Calculated properties

r2SCAN, intrinsic part, bands filled at 300 K run on HHf₂N in No. 156 finished: spin Hall conductivity in r2SCAN = -506 ħ/e S/cm, spin Hall conductivity in r2SCAN with the spin along its own flow = 213 ħ/e S/cm